DFT results

At the r2SCAN+U level, NiZr2O5 (No. 14) shows a unit cell volume of 729.0 Å³ and a number of formula units Z of 8. At the DFT-HSE06 level, CsRuO2 (No. 122) shows a cell volume V of 296.2 Å³ and a number of formula units Z of 4. At the DFT-HSE06 level, Mo2InGaO6 (Pm) shows a unit-cell volume of 131.7 Å³ and a number of formula units Z of 1. At the r2SCAN+U level, SrNi2F8 (No. 5) shows a unit cell volume of 281.4 Å³, a number of formula units Z of 2 and a volume per atom of 12.79 Å³. At the EAM (force field) level, Fe3PtNi2 (No. 156) shows a conventional cell volume of 70.54 Å³ and a number of atoms in the cell of 6. At the DFT-r2SCAN level, Li3V4N8 (No. 81) shows a cell volume of 184.3 Å³ and a number of formula units Z of 1. At the SCAN+rVV10 level, BaCaS2 (P63/mmc) shows a unit cell volume of 217.8 Å³ and a number of formula units Z of 2. At the PET-OMATPES (a learned potential that was trained on r2SCAN), at its own relaxed structure and not DFT's level, K2WO4 (No. 12) shows a volume of the conventional unit cell of 511.6 Å³ and a number of atoms in the cell of 28.